Computed values

r2SCAN+rVV10 predicts that Li$_{3}$NbO$_{4}$ (110) covered by Ca$_{3}$WO$_{6}$ (10-1) has an interfacial work of separation of 1.22 J m⁻², a minimum distance across the interface d$_{min}$ of 1.82 angstrom and a dipole-induced potential shift at the interface of 0.918 eV. HSE06 predicts that FeTaO$_{4}$ (iron(III) tantalate) [I4$_{1}$md, tetragonal] has a calculated min. direct gap of 3.63 eV, a mass per unit volume of 7.51 g/cc and a formation energy with respect to competing phases of 30 meV atom⁻¹. HSE06 with r2SCAN's spin-orbit shift gives MoSe2 on PtSTe a calculated bandgap of PtSTe of 1.23 eV and a calculated bandgap of MoSe$_{2}$ of 1.79 eV. r2SCAN gives Hf$_{2}$MoB$_{6}$ [P6/mmm, hexagonal] a DOS at the Fermi level of 0.28 per eV per atom. LDA gives CuZnAs [P6$_{3}$mc, hexagonal] a lowest zone-centre optic mode frequency (negative when imaginary) of 27.40 cm⁻¹. r2SCAN+U predicts that double perovskite Sr$_{2}$CoNbO$_{6}$ [Fm-3m, cubic] has an average volume per atom of 12 Å³ per atom. r2SCAN+rVV10 predicts that neutral V$_\text{In}$ in In$_{4}$SnS$_{4}$ [Pa-3, cubic] (Wyckoff position 24d at (0.03, 0.57, 0.73), in the In-rich limit) has an unrelaxed E$_{form}$ of 4.73 eV. r2SCAN+rVV10 predicts that ordered Zr$_{0.5}$Ti$_{0.5}$O$_{2}$ [P2/c, monoclinic] has a mass per unit volume of 5.34 g/cc, a formation energy with respect to competing phases of -4 meV atom⁻¹ and a cohesive energy per atom of 7.31 eV/atom. When Zr0.5Ti0.5O2 (orthorhombic, Pbcn) is measured, the density is 5.06 g/cm³. r2SCAN gives CaTa$_{2}$Ir$_{2}$ [I4/mmm, tetragonal] a shear modulus μ of 59.1 GPa, an E of 158 GPa, a negative ratio of transverse to axial strain of 0.34, a mass per unit volume of 12.7 g/cc, an incompressibility K of 162 GPa and an A$_{U}$ of 0.12. r2SCAN gives YTaN2 [Pnma] an elastic modulus c$_{11}$ of 502 GPa, an elastic modulus c$_{12}$ of 114 GPa, an elastic modulus c$_{13}$ of 140 GPa, an elastic modulus c$_{22}$ of 386 GPa, an elastic modulus c$_{23}$ of 126 GPa and an elastic modulus c$_{33}$ of 445 GPa. r2SCAN+rVV10 gives TaP (001) covered by HfC (100) a minimum distance across the interface d$_{min}$ of 2.13 angstrom and a work function of HfC minus that of TaP of -0.360 eV. DD-RSH-CAM predicts that Zn$_\text{In}$ in AgZn$_{3}$InS$_{5}$ [P1, triclinic] (1a (0.5, 0.74, 0.2)) (remark: further charges may be stable) has a (+1/-1) defect level above the top of the valence band of 0.64 eV and a (+1/-1) defect level below the bottom of the conduction band of 2.39 eV. r2SCAN predicts that Mg16AgAl12 [R3m] has a mean net atomic charge of Mg from Bader analysis of 1.39 e, a mean net atomic charge of Ag from Bader analysis of -1.16 e and a mean net atomic charge of Al from Bader analysis of -1.76 e. r2SCAN gives LaZrCo [P4/nmm, tetragonal] an elastic modulus c$_{11}$ of 120 GPa, an elastic modulus c$_{12}$ of 66.7 GPa, an elastic modulus c$_{13}$ of 61.6 GPa, an elastic modulus c$_{33}$ of 124 GPa, an elastic modulus c$_{44}$ of 20.6 GPa and an elastic modulus c$_{66}$ of 43.7 GPa. r2SCAN gives La$_{3}$CoIn$_{3}$Ge$_{2}$ [P-62m, hexagonal] an elastic modulus c$_{11}$ of 112 GPa, an elastic modulus c$_{12}$ of 40.8 GPa, an elastic modulus c$_{13}$ of 47.0 GPa, an elastic modulus c$_{33}$ of 129 GPa and an elastic modulus c$_{44}$ of 61.0 GPa. HSE06+BSE predicts that KSrRhH$_{6}$ [F-43m, cubic] has an energy of the first bright exciton of 3.443 eV and a refractive index at 589 nm including excitonic effects of 2.120. r2SCAN+rVV10 with HSE06 band edges predicts that a film of LiTl (110) on rhombohedral Ga$_{2}$O$_{3}$ (0001), lattice match 3 (remark: this method failed a lab check: a barrier's change between two metals on one substrate) has a Schottky barrier to the conduction band of 0.872 eV and a Schottky barrier to the valence band of 3.76 eV. r2SCAN predicts that MnPd$_{9}$Pt$_{2}$ [P4/mmm, tetragonal] has a K$_{0}$ of 189 GPa. r2SCAN predicts that K$_{2}$Hf$_{3}$OF$_{12}$ [R-3m, rhombohedral] (T = 300 K) has a force from third-order IFCs as % of that from second-order IFCs at classical thermal displacements of 15, a % of heat-carrying phonon scattering from 4ph processes of 8 and a coherence contribution to lattice thermal conductivity in percent of 28. r2SCAN+rVV10 with HSE06 band edges predicts that InAs (100) grown on PtGeSe (010) has a ΔE$_{v}$ (InAs relative to PtGeSe) of 0.0767 eV and a ΔE$_{c}$ (InAs relative to PtGeSe) of -0.530 eV. r2SCAN predicts that LuPtIn [P-62m, hexagonal] has a superconducting pairing gap of 0.12 meV, a superconducting London penetration depth of 58 nm, a coherence length of 500 nm, a γ (with electron-phonon mass enhancement) of 7.2 mJ/(K² mol of formula units), a spin-summed density of states at the Fermi energy of 0.67 per eV per atom and a plasma energy ħω_p of 4.2 eV. r2SCAN gives Ca$_{2}$Pd$_{3}$Ga$_{5}$ [Ibam, orthorhombic] a main component V$_{zz}$ of the EFG tensor at Ca of 1.25 ×10²¹ V/m², an asymmetry parameter of the electric field gradient at Ca of 0.07, a magnitude of C$_{Q}$(Ca) of 1.23 MHz and a maximum calcium nuclear quadrupole resonance (NQR) frequency of 0.264 MHz. r2SCAN predicts that Sr$_{2}$CuTiSe$_{5}$ [Cmc2$_{1}$, orthorhombic] has a Sr 4d partial density of states at the Fermi level per eV per Sr atom of 0.059, a Cu 3d partial density of states at the Fermi level per eV per Cu atom of 0.71, a Ti 3d partial density of states at the Fermi level per eV per Ti atom of 0.36 and a Se 4p partial density of states at the Fermi level per eV per Se atom of 0.55. HSE06 gives RuBr$_{2}$Cl$_{2}$ [Cmmm, orthorhombic] a calculated min. direct gap of 1.90 eV.